DFT results

6H-CaAlSi was studied in PBEsol, where its magnetic moment per formula unit equals 0.00 μB. Within r2SCAN, MgTa2Pt2Sn (P-4m2) is found to have a magnetic moment of 0.00 μB per formula unit. Within r2SCAN, Ti5NbSn2 (I4/mmm) is found to have a magnetic moment per formula unit of 0.00 μB. Ba5Ga4Se10 (Fmm2) was studied in r2SCAN, where its total spin moment equals 0.00 μB/formula unit. Within r²SCAN+rVV10, Zr3N2Te2I2 (C2/m) is found to have a magnetic moment of 0.00 μB per formula unit. Within PBEsol, Cr3Ir2Au2 intermetallic (I4/mmm) is found to have a magnetic moment of 0.00 μB per formula unit. BaTi9C6O6 (C2/m) was studied in r2SCAN, where its net moment equals 0.00 μB per formula unit. Within PBE, hexagonal LiBH4 (P63mc) is found to have a magnetic moment per formula unit of 0.00 μB. Li6CoPb2 intermetallic (P-62m) was studied in PBEsol (remark: another spin order may be lower), where its net magnetic moment equals 0.85 μB/formula unit. the potassium tin nitride KSnN (P6_3mc) was studied in optB86b-vdW, where its total magnetic moment equals 0.00 μB per formula unit. ZrGa3 intermetallic (Pm-3m) was studied in revTPSS, where its net magnetic moment equals 0.00 μB per formula unit. Within r2SCAN, LaTiRuO6 (P312) is found to have a net moment of 0.00 μB per formula unit. BaRh intermetallic (R-3m) was studied in r²SCAN+rVV10, where its net moment per formula unit equals 0.73 μB. awaruite (Ni3Fe) was studied in PBEsol, where its magnetic moment equals 4.78 μB per formula unit. Within r2SCAN, LiMn2Pd3 (P4/mmm) is found to have a magnetic moment of 0.00 μB per formula unit. Within r2SCAN, TiV5Ga2 intermetallic (Pmmm) is found to have a total magnetic moment per formula unit of 0.00 μB.